Computed values

Within DFT-r2SCAN, Mg5Ag2Ga (Pbam) is found to have an interband imaginary permittivity ε″ at 0.5 eV of 128, an interband imaginary permittivity ε″ at 0.75 eV of 101, an interband imaginary permittivity ε″ at 1 eV of 76, an interband imaginary permittivity ε″ at 1.25 eV of 54, an interband imaginary permittivity ε″ at 1.5 eV of 39 and an interband imaginary permittivity ε″ at 2 eV of 20.

Within TASK, germanium(IV) selenide (GeSe2) (P-3m1) is found to have a computed bandgap of 0.43 eV. Experiment gives GeSe2 (amorphous) an optical gap of 2.2 eV (optical absorption).